Crystal & Space group & Case & Functional & Result \\
\hline
monoclinic Ga3FeCa4O10 & P21/c & - & DFT-HSE06 & maximum absolute site-projected moment within Fe spheres 3.99 μB; maximum absolute site-projected moment within O spheres 0.10 μB \\
triclinic AlVO4 (aluminum vanadate) & P-1 & at 300 K & DFT-r2SCAN & lattice thermal conductivity (κl) along [100] 8.6 W/(m K); lattice thermal conductivity along [010] 8.2 W/(m K); c-axis lattice thermal conductivity 7.2 W/(m K) \\